Computed values

[r2SCAN+rVV10] ordered Hg0.75Cd0.25S(001) surface (I-42m): surface ionization energy = 5.83 eV
[r2SCAN] K2LiRuH6(10-10) surface (P-3m1): surface ionization energy = 3.37 eV
[HSE06] ordered CuAlTe1.5Se0.5(110) surface (C2), outermost layer Cu, subsurface Te and Cu, from the bulk band edges: surface ionization energy = 5.40 eV
[r2SCAN] GaCrSnO6(101) surface (P4_2nm), outermost layer O, subsurface GaO, from the bulk band edges: surface ionization energy = 7.83 eV
[r2SCAN] ScSF(010) surface (Cmcm): surface ionization energy = 6.10 eV
[r2SCAN] La5Gd3O12(01-1) surface (P1), outermost layer LaO2, subsurface LaGdO2 and O, from the bulk band edges: surface ionization energy = 4.48 eV
[r2SCAN] Na2S2O7(001) surface (P-1), outermost layer O, subsurface 2 O, from the bulk band edges: surface ionization energy = 7.94 eV
[r2SCAN] Ag2PbO2 (C2/c), (31-2) surface, ending in half a plane of Ag over O, from the bulk band edges: surface ionization energy = 5.15 eV
[HSE06] La(CN2)F(010) surface (Cmcm), outermost layer F, subsurface La, 2 N and 2 C, from the bulk band edges: surface ionization energy = 6.78 eV
[LDA] MgBi2O4(010) surface (C2/m), 8.4 Å film: surface ionization energy = 5.54 eV
[HSE06] KPO3NH3(001) surface (P2_1/c), outermost layer K, subsurface O, from the bulk band edges: surface ionization energy = 6.39 eV
[HSE06] BaCaMgF6(10-11) surface (P-31c), outermost layer F, subsurface BaF (out of BaF2) and Mg, from the bulk band edges: surface ionization energy = 9.36 eV